Computed values

K$_{2}$NaAcBr$_{6}$ (P2$_{1}$/c, monoclinic) / r2SCAN+rVV10 / Na quadrupolar coupling constant C$_{Q}$ (absolute value) 0.379 MHz / highest Na NQR frequency 0.199 MHz / principal component of the electric field gradient at the actinium site -2.99 ×10²¹ V/m² / asymmetry parameter of the electric field gradient at Ac 0.43
ScTa$_{6}$Sn$_{6}$ (P6/mmm, hexagonal) / r²SCAN / Ta quadrupolar coupling constant C$_{Q}$ (absolute value) 2583 MHz / highest Ta NQR frequency 510 MHz
CeBiOS2 (P4/nmm) / r2SCAN+rVV10 / O quadrupolar coupling constant C$_{Q}$ (absolute value) 0.284 MHz / highest O NQR frequency 0.083 MHz
BaMg$_{4}$Cu (Pmma, orthorhombic) / r²SCAN / Cu quadrupolar coupling constant C$_{Q}$ (absolute value) 5.84 MHz / highest Cu NQR frequency 3.23 MHz
YRh2B (P6222) / r²SCAN / B quadrupolar coupling constant C$_{Q}$ (absolute value) 1.02 MHz / highest B NQR frequency 0.579 MHz
La$_{2}$ScCu$_{3}$Ge$_{4}$ (P-4m2, tetragonal) / r²SCAN / Sc quadrupolar coupling constant C$_{Q}$ (absolute value) 3.73 MHz / highest Sc NQR frequency 0.798 MHz
ZrCoAl$_{5}$ (P4/mmm, tetragonal) / r²SCAN / Co quadrupolar coupling constant C$_{Q}$ (absolute value) 13.1 MHz / highest Co NQR frequency 2.81 MHz
Mg8ZnGa2 (Immm) / r²SCAN / Ga quadrupolar coupling constant C$_{Q}$ (absolute value) 10.2 MHz / highest Ga NQR frequency 5.68 MHz
LuGaTeO6 (P312) / r²SCAN / Ga quadrupolar coupling constant C$_{Q}$ (absolute value) 8.14 MHz / highest Ga NQR frequency 4.07 MHz / principal component of the electric field gradient at the tellurium site 2.27 ×10²¹ V/m² / asymmetry parameter of the electric field gradient at Te 0.00 / principal component of the electric field gradient at the oxygen site 9.92 ×10²¹ V/m² / asymmetry parameter of the electric field gradient at O 0.84
V(SO4)2 (C2/m) / r2SCAN+U+rVV10 / S quadrupolar coupling constant C$_{Q}$ (absolute value) 9.29 MHz / highest S NQR frequency 4.71 MHz
TaVMo$_{6}$ (Cmmm, orthorhombic) / r²SCAN / V quadrupolar coupling constant C$_{Q}$ (absolute value) 0.731 MHz / highest V NQR frequency 0.153 MHz
CoMnCrO$_{4}$ (P4$_{1}$22, tetragonal) / r2SCAN+U / Mn quadrupolar coupling constant C$_{Q}$ (absolute value) 41.9 MHz / highest Mn NQR frequency 12.2 MHz / principal component of the electric field gradient at the chromium site 2.77 ×10²¹ V/m² / asymmetry parameter of the electric field gradient at Cr 0.74 / Cr quadrupolar coupling constant C$_{Q}$ (absolute value) 10.1 MHz / highest Cr NQR frequency 5.47 MHz
Pd$_{2}$HfGa (Pmmn, orthorhombic) / r²SCAN / Hf quadrupolar coupling constant C$_{Q}$ (absolute value) 358 MHz / highest Hf NQR frequency 74.0 MHz / principal component of the electric field gradient at the gallium site -3.14 ×10²¹ V/m² / asymmetry parameter of the electric field gradient at Ga 0.25 / Ga quadrupolar coupling constant C$_{Q}$ (absolute value) 13.0 MHz / highest Ga NQR frequency 6.56 MHz
Sr$_{2}$CuZn (R3m, rhombohedral) / r2SCAN+rVV10 / Zn quadrupolar coupling constant C$_{Q}$ (absolute value) 15.5 MHz / highest Zn NQR frequency 4.65 MHz
AlI$_{2}$Cl (Cm, monoclinic) / r2SCAN+rVV10 / Cl quadrupolar coupling constant C$_{Q}$ (absolute value) 25.6 MHz / highest Cl NQR frequency 12.8 MHz
Rb$_{2}$BeSiO$_{4}$ (Fddd, orthorhombic) / r²SCAN / O quadrupolar coupling constant C$_{Q}$ (absolute value) 2.14 MHz / highest O NQR frequency 0.620 MHz
La2Pd6Ga (P-3m1) / r²SCAN / Pd quadrupolar coupling constant C$_{Q}$ (absolute value) 192 MHz / highest Pd NQR frequency 53.8 MHz / principal component of the electric field gradient at the gallium site -6.97 ×10²¹ V/m² / asymmetry parameter of the electric field gradient at Ga 0.00 / Ga quadrupolar coupling constant C$_{Q}$ (absolute value) 28.8 MHz / highest Ga NQR frequency 14.4 MHz
Mn$_{2}$CoB$_{2}$ (Cmmm, orthorhombic) / r²SCAN / Co quadrupolar coupling constant C$_{Q}$ (absolute value) 21.7 MHz / highest Co NQR frequency 4.63 MHz / principal component of the electric field gradient at the boron site 0.25 ×10²¹ V/m² / asymmetry parameter of the electric field gradient at B 0.61 / B quadrupolar coupling constant C$_{Q}$ (absolute value) 0.244 MHz / highest B NQR frequency 0.129 MHz
CaNiIn$_{4}$ (Pmma, orthorhombic) / r²SCAN / Ni quadrupolar coupling constant C$_{Q}$ (absolute value) 5.00 MHz / highest Ni NQR frequency 2.80 MHz
La$_{3}$RhAl$_{3}$Ge$_{2}$ (P-62m, hexagonal) / r²SCAN / Ge quadrupolar coupling constant C$_{Q}$ (absolute value) 64.2 MHz / highest Ge NQR frequency 10.7 MHz
ZnGa$_{4}$Al$_{4}$ (I4/mmm, tetragonal) / r²SCAN / Ga quadrupolar coupling constant C$_{Q}$ (absolute value) 7.56 MHz / highest Ga NQR frequency 3.85 MHz / principal component of the electric field gradient at the aluminum site 0.34 ×10²¹ V/m² / asymmetry parameter of the electric field gradient at Al 0.83 / Al quadrupolar coupling constant C$_{Q}$ (absolute value) 1.20 MHz / highest Al NQR frequency 0.326 MHz
In$_{2}$AlCrO$_{6}$ (R3, rhombohedral) / r2SCAN+U / Cr quadrupolar coupling constant C$_{Q}$ (absolute value) 0.072 MHz / highest Cr NQR frequency 0.036 MHz
CaLa$_{3}$Pt$_{3}$ (R-3, rhombohedral) / r²SCAN / La quadrupolar coupling constant C$_{Q}$ (absolute value) 15.5 MHz
Ba$_{3}$Sr$_{3}$As$_{4}$P$_{2}$ (P-62m, hexagonal) / r2SCAN+rVV10 / Sr quadrupolar coupling constant C$_{Q}$ (absolute value) 14.9 MHz / highest Sr NQR frequency 2.45 MHz / principal component of the electric field gradient at the arsenic site 33.6 ×10²¹ V/m² / asymmetry parameter of the electric field gradient at As 0.00 / As quadrupolar coupling constant C$_{Q}$ (absolute value) 253 MHz / highest As NQR frequency 126 MHz
NiSb$_{2}$O$_{4}$ (P4$_{2}$/mbc, tetragonal) / r2SCAN+U / Sb quadrupolar coupling constant C$_{Q}$ (absolute value) 503 MHz / highest Sb NQR frequency 150 MHz